1. Sr<sub>4</sub>CoN<sub>3</sub> in P2<sub>1</sub>/c: r²SCAN ΔE<sub>f</sub> -0.7 eV atom⁻¹
2. K2PrErS4 in P2/m: r2SCAN+rVV10 ΔE<sub>f</sub> -2.2 eV atom⁻¹